FeGd<sub>3</sub>O<sub>6</sub> [Cmc2<sub>1</sub>, No. 36] was studied in r2SCAN+U shifted to the HSE06 gap, where its lowest photon energy with direct absorption coefficient α<sub>dir</sub> ≥ 1 μm⁻¹ equals 4.60 eV, its calculated onset energy in excess of the band gap E<sub>g</sub> equals 0.26 eV, its lowest photon energy with direct absorption coefficient α<sub>dir</sub> ≥ 10 μm⁻¹ equals 4.80 eV, its direct contribution to the absorption coefficient at 589 nm equals 0.00 per μm and its theoretical maximum power conversion efficiency of a 0.5 μm thick solar cell from direct absorption equals 0.0 %.
BeZnGe<sub>2</sub>N<sub>4</sub> [Pc, No. 7] was studied in derived from HSE06, and from the study of doping limits (r2SCAN, against HSE06's band edges), where its energy span from the hole-doping limit to the electron-doping limit equals 1.84 eV.
HfCu<sub>2</sub>Sr<sub>2</sub>Se<sub>5</sub> [C2/m, No. 12] was studied in r²SCAN, where its valence-band separation E<sub>v1</sub> − E<sub>v2</sub> equals 0.03 eV.
Within r²SCAN, GdBaF<sub>5</sub> [C2/c, No. 15] (at 300 K) is found to have a κ<sub>ph</sub> of 2.0 W/(m K), a κ<sub>L</sub> (isotopically pure) of 2.0 W/(m K), a κ<sub>L</sub> at 100 nm grain size of 1.7 W/(m K), a lattice contribution to the thermal diffusivity of 0.83 mm²/s, a constant-volume heat capacity of 2.42 MJ/(m³ K) and a specific-heat-weighted anharmonic phonon linewidth in percent of frequency of 4.0.
Within r²SCAN, PdZnP<sub>2</sub>O<sub>7</sub> [Imma, No. 74] is found to have a volume of 11.0 A^3/atom.
PuIn<sub>2</sub>RbBr<sub>6</sub> [R3, No. 146] was studied in r2SCAN+U, where its magnitude of m<sub>s</sub>(Pu) with SOC equals 4.64 μB and its net spin magnetic moment including spin–orbit interaction equals 4.86 μB per formula unit.
Within HSE06, a Cl<sub>S</sub>-H<sub>i</sub> pair in zinc-blende ZnS [F-43m, No. 216] is found to have an E<sub>bind</sub> (E<sub>F</sub> = E<sub>v</sub> + E<sub>g</sub>/2, positive if bound) of -0.08 eV, an E<sub>bind</sub> (n-type limit, E<sub>F</sub> = E<sub>c</sub>, positive if bound) of 0.96 eV and an E<sub>bind</sub> (neutral defects, positive if bound) of 2.65 eV.
C<sub>13</sub>H<sub>10</sub>ClNO [P-1, No. 2] was studied in r2SCAN+rVV10, where its mean Bader charge on carbon atoms equals 0.13 e, its mean Bader charge on hydrogen atoms equals 0.12 e, its mean Bader charge on oxygen atoms equals -1.24 e, its mean Bader charge on nitrogen atoms equals -1.32 e and its mean Bader charge on chlorine atoms equals -0.25 e.
Ti<sub>2</sub>VSe<sub>4</sub>Te<sub>2</sub> [C2/m, No. 12] was studied in r2SCAN+rVV10, where its electronic density of states near the Fermi level (within about 0.2 eV) equals 0.450 states/eV per atom, its spin polarization ratio near the Fermi energy equals 61.61 % and its maximum local spin moment equals 1.616 μB.
Ga<sub>2</sub>AgLiTe<sub>4</sub> [I-4, No. 82] (at 300 K) was studied in r2SCAN+rVV10, where its a-axis lattice thermal conductivity equals 2.5 W/(m K), its lattice thermal conductivity along [010] equals 2.5 W/(m K) and its lattice thermal conductivity κ<sub>l</sub> in the c direction equals 2.4 W/(m K).
InAu<sub>2</sub>GeTe<sub>4</sub> [I-4, No. 82] was studied in r2SCAN+rVV10, where its volume equals 32.2 A^3/atom.
A Zn<sub>Al</sub>-Zn<sub>Al</sub> pair in w-AlN was studied in HSE06, where its E<sub>bind</sub> ((Zn<sub>Al</sub>–Zn<sub>Al</sub>)<sup>+1</sup> formed from Zn<sub>Al</sub><sup>0</sup> + Zn<sub>Al</sub><sup>+1</sup>, positive if bound) equals 0.27 eV, its E<sub>bind</sub> ((Zn<sub>Al</sub>–Zn<sub>Al</sub>)<sup>0</sup> formed from Zn<sub>Al</sub><sup>0</sup> + Zn<sub>Al</sub><sup>0</sup>, positive if bound) equals 0.11 eV, its E<sub>bind</sub> ((Zn<sub>Al</sub>–Zn<sub>Al</sub>)<sup>-1</sup> formed from Zn<sub>Al</sub><sup>-1</sup> + Zn<sub>Al</sub><sup>0</sup>, positive if bound) equals 0.28 eV and its E<sub>bind</sub> ((Zn<sub>Al</sub>–Zn<sub>Al</sub>)<sup>-2</sup> formed from Zn<sub>Al</sub><sup>-1</sup> + Zn<sub>Al</sub><sup>-1</sup>, positive if bound) equals -0.63 eV.